DFT results

Within DFT-r2SCAN, IrGe2 (Cmce) is found to have an energy above hull of 42 meV/atom, a cohesive energy of 5.19 eV/atom, a states at Fermi level of 0.34 per eV per atom, an unenhanced Sommerfeld coefficient of 2.37 mJ/(mol K²), a density of 11.37 g/cm³ and a formation energy with spin-orbit coupling of -0.211 eV/atom.

Pt2CuAg (R3m) was studied in DFT-r2SCAN, where its energy above hull equals 8 meV/atom, its cohesive energy equals 4.66 eV/atom, its states at Fermi level equals 0.39 per eV per atom, its unenhanced Sommerfeld coefficient equals 3.68 mJ/(mol K²), its density equals 15.7 g/cm³ and its formation energy with spin-orbit coupling equals -0.113 eV/atom.

RuCo2Ga4 (I4/mmm) was studied in PBEsol+DMFT, where its electronic heat capacity coefficient γ equals 15.799 mJ/(mol K²).

MoRhCo6 (P4/mmm) was studied in PBEsol+DMFT, where its electronic heat capacity coefficient γ equals 67.728 mJ/(mol K²).

Within DFT-r2SCAN, KAgZrSeS2 (P21/m) is found to have a vibrational entropy (50 K) of 30.0 J/(mol K), a vibrational entropy (100 K) of 81.6 J/(mol K), a vibrational entropy (200 K) of 163.2 J/(mol K), a vibrational entropy (298 K) of 217.8 J/(mol K), a vibrational entropy (600 K) of 319.2 J/(mol K) and a vibrational entropy (1000 K) of 394.8 J/(mol K).

Sc4Ni2In3Si (Amm2) was studied in PET-OMat, harmonic, at constant volume, on a structure that the potential relaxed and DFT didn't, where its harmonic heat capacity at 298 K by a learned potential equals 235 J/(mol K).

MnBO3 (C2/c) was studied in r2SCAN+U, where its vibrational entropy (50 K) equals 1.5 J/(mol K), its vibrational entropy (100 K) equals 11.0 J/(mol K), its vibrational entropy (200 K) equals 38.5 J/(mol K), its vibrational entropy (298 K) equals 65.0 J/(mol K), its vibrational entropy (600 K) equals 129.5 J/(mol K) and its vibrational entropy (1000 K) equals 186.5 J/(mol K).

Pd8Cu2Bi (C2/m) was studied in DFT-r2SCAN, where its energy above hull equals 22 meV/atom, its cohesive energy equals 4.03 eV/atom, its states at Fermi level equals 0.57 per eV per atom, its unenhanced Sommerfeld coefficient equals 14.7 mJ/(mol K²), its density equals 11.84 g/cm³ and its formation energy with spin-orbit coupling equals -0.111 eV/atom.